compound & symmetry & system & functional & remark & result \\
\hline
Ba$_3$SrW$_2$O$_6$F$_8$ & P1 & - & DFT-PBEsol & - & volume 15 A^3/atom \\
Cr$_2$OSBr$_2$ & Pmmn & at 0.5 gigapascals & GW (G₀W₀@r2SCAN) & - & calculated E$_{gap}$ 2.2 eV \\
InGa$_2$Sn$_3$ & Pn$\bar{3}$m & - & DFT-r2SCAN & - & Ga 4p orbital occupancy per atom 2.1; centroid of the occupied Ga 4p PDOS (E$_F$ = 0) -4.21 eV; Sn 5s orbital occupancy per atom 1.5; centroid of the occupied Sn 5s PDOS (E$_F$ = 0) -6.64 eV; Sn 5p orbital occupancy per atom 2.2; centroid of the occupied Sn 5p PDOS (E$_F$ = 0) -3.29 eV \\
MgPdF$_6$ & R$\bar{3}$ & - & GW (G₀W₀@r2SCAN) & - & calculated E$_{gap}$ 5.7 eV \\
GaSiO3 & P-31m & +1.5% shear strain between [0001] and [11-20] & r2SCAN+D4 & without LO-TO splitting & maximum zone-center phonon frequency (no LO-TO splitting) 835 cm-1 \\
Fm-3m Ag(100) on P4/nmm SrTiN2(001) & - & - & r2SCAN+rVV10 & - & smallest cross-interface atomic separation 2.52 Å; interfacial dipole 2.19 eV \\
CsLuO$_2$ & P6$_3$/mmc & - & DFT (LDA) & - & volume 17 A^3/atom \\
ZrRh$_3$Ge$_2$ & P6$_3$/mmc & (10$\bar{1}$0) surface, 3.7 Å thin film & r2SCAN+SOC & doubtful: it includes the strain energy of another functional's geometry & surface energy 1.9 J/m^2 \\
CsTlPo$_2$ & I4/mcm & - & r2SCAN+rVV10 & - & calculated direct band gap 0.64 eV; calculated band gap with SOC 0.00 eV \\
purple plague (AuAl$_2$) & - & (110) surface, outermost layer a half layer of AuAl$_2$, subsurface AuAl$_2$ & DFT-r2SCAN & - & tensile surface stress τ averaged over in-plane directions 0.3 N/m \\
FrAsN$_2$ & Fd$\bar{3}$m & - & DFT-r2SCAN & - & lowest optical phonon frequency at Γ (imaginary shown as negative) -185.3 cm-1 \\
Cu$_3$Ag & Pmma & - & DFT-r2SCAN & - & electron-phonon interaction constant λ$_{el}$-ph 0.15; share of the total EPC constant due to the three lowest-frequency phonon branches 22 %; superconducting transition temperature 0.00 K; anisotropic superconducting transition temperature 0.00 K; renormalized Sommerfeld coefficient γ$_0$(1 + λ$_{ep}$) 3.0 mJ/(K² mol of formula units); D(E$_F$) including both spins 0.28 per eV per atom \\
Y$_2$NiRuZn & Imm2 & - & DFT-r2SCAN & - & density of states at the Fermi level 0.65 per eV per atom \\
Sr$_5$SbP$_2$ & I4/mcm & - & r2SCAN+rVV10 & - & Sb 5s orbital occupancy per atom 1.8; occupied Sb 5s band center relative to the valence band maximum -8.79 eV; Sb 5p orbital occupancy per atom 4.9; occupied Sb 5p band center relative to the valence band maximum -1.93 eV; P 3p orbital occupancy per atom 4.9; occupied P 3p band center relative to the valence band maximum -1.97 eV \\
Tl$_3$Cu$_2$SnBr$_9$ & P$\bar{3}$m1 & - & r2SCAN+rVV10 & - & magnetization 0.010 T; DOS spin polarization at E$_F$ -60 % \\
Cr2TiTe4 & Cm & - & DFT-r2SCAN & - & volume 25 A^3/atom \\